{"formula": "trigonal FeSn2(CN)6", "sg": "P-3", "xc": "r2SCAN+rVV10", "ratio of bulk to shear moduli (K/G)": 1.34, "longitudinal sound velocity [km s⁻¹]": 3.80, "vt [km s⁻¹]": 2.32, "average acoustic velocity [km s⁻¹]": 2.57, "Debye characteristic temperature [K]": 307, "minimum lattice thermal conductivity [W/mK]": 0.76}
{"formula": "tetragonal TaMn3Rh4", "sg": "P4/mmm", "xc": "DFT (r2SCAN)", "remark": "metallic, and in good metals electrons carry most of the heat", "ratio of bulk to shear moduli (K/G)": 2.09, "longitudinal sound velocity [km s⁻¹]": 5.47, "vt [km s⁻¹]": 2.96, "average acoustic velocity [km s⁻¹]": 3.30, "Debye characteristic temperature [K]": 402, "minimum lattice thermal conductivity [W/mK]": 1.1}
{"formula": "trigonal CaLaPt2Ga2", "sg": "P-3m1", "xc": "DFT (r2SCAN)", "remark": "metallic, and in good metals electrons carry most of the heat", "ratio of bulk to shear moduli (K/G)": 3.49, "longitudinal sound velocity [km s⁻¹]": 3.38, "vt [km s⁻¹]": 1.54, "average acoustic velocity [km s⁻¹]": 1.73, "Debye characteristic temperature [K]": 185, "minimum lattice thermal conductivity [W/mK]": 0.46}
{"formula": "rhombohedral Sc2Co3Pt", "sg": "R-3m", "xc": "DFT (r2SCAN)", "remark": "metallic, and in good metals electrons carry most of the heat", "ratio of bulk to shear moduli (K/G)": 2.19, "longitudinal sound velocity [km s⁻¹]": 5.29, "vt [km s⁻¹]": 2.82, "average acoustic velocity [km s⁻¹]": 3.15, "Debye characteristic temperature [K]": 383, "minimum lattice thermal conductivity [W/mK]": 1.0}
{"formula": "tetragonal Ti3VRh2", "sg": "P4/mmm", "xc": "DFT (r2SCAN)", "remark": "metallic, and in good metals electrons carry most of the heat", "ratio of bulk to shear moduli (K/G)": 2.77, "longitudinal sound velocity [km s⁻¹]": 5.89, "vt [km s⁻¹]": 2.91, "average acoustic velocity [km s⁻¹]": 3.27, "Debye characteristic temperature [K]": 396, "minimum lattice thermal conductivity [W/mK]": 1.1}
{"formula": "Ba4ZnNb3O12", "sg": "Im-3m", "xc": "DFT (r2SCAN)", "remark": "metallic, and in good metals electrons carry most of the heat", "ratio of bulk to shear moduli (K/G)": 2.13, "longitudinal sound velocity [km s⁻¹]": 6.36, "vt [km s⁻¹]": 3.42, "average acoustic velocity [km s⁻¹]": 3.82, "Debye characteristic temperature [K]": 474, "minimum lattice thermal conductivity [W/mK]": 1.3}
{"formula": "Cs3Ag3Ta2S8", "sg": "C2", "xc": "r2SCAN+rVV10", "ratio of bulk to shear moduli (K/G)": 1.83, "longitudinal sound velocity [km s⁻¹]": 2.51, "vt [km s⁻¹]": 1.41, "average acoustic velocity [km s⁻¹]": 1.57, "Debye characteristic temperature [K]": 151, "minimum lattice thermal conductivity [W/mK]": 0.31}
{"formula": "Y2AgSi2", "sg": "C2/m", "xc": "DFT (r2SCAN)", "remark": "metallic, and in good metals electrons carry most of the heat", "ratio of bulk to shear moduli (K/G)": 1.52, "longitudinal sound velocity [km s⁻¹]": 5.66, "vt [km s⁻¹]": 3.35, "average acoustic velocity [km s⁻¹]": 3.71, "Debye characteristic temperature [K]": 402, "minimum lattice thermal conductivity [W/mK]": 0.91}